First-principles data

At the HSE06 level, ScRhNiCu in F4̄3m shows a conventional cell volume of 222.6 Å³ and a number of atoms in the cell of 16. According to r2SCAN+D3(BJ), VSn₃SSe₇ in P3m1 has a conventional cell volume (12 atoms) of 293.0 Å³. According to PET-OMat-S (machine-learned potential), In₂GaYN₄ in Cm has a conventional cell volume (16 atoms) of 248.5 Å³. According to r²SCAN, HfRuZn₄ in F4̄3m has a conventional cell volume of 340.6 Å³, a number of atoms in the cell of 24 and a volume per atom of 14.19 Å³. At the r²SCAN level, SrNi₄O₅ in R3̄m shows a conventional cell volume (hexagonal axes, Z = 3) of 307.5 Å³ and a volume per atom of 10.25 Å³. At the r²SCAN level, CdMg4S3Te2 in Imm2 shows a conventional cell volume of 539.9 Å³ and a number of formula units Z of 2. At the r2SCAN+rVV10 level, K₂Na₂P₂S₆ in C2/m shows a conventional cell volume of 601.4 Å³, a number of formula units Z of 2 and a volume per atom of 25.06 Å³. At the Stillinger-Weber (force field) level, ordered Cd₀.₁₂₅Hg₀.₃₇₅Zn₀.₅Te in P3m1 shows a conventional cell volume (16 atoms) of 494.8 Å³ and a volume per atom of 30.92 Å³.